When Tb2Pd2Sn(201) surface (P4/mbm, tetragonal) is calculated with RPBE, the carbon adsorption energy calculated with the RPBE functional is 3.16 eV, the E_ads of CH3 (RPBE) is 0.63 eV and the ΔE(*C) − ΔE(*CH3) (GGA-RPBE) is 2.53 eV.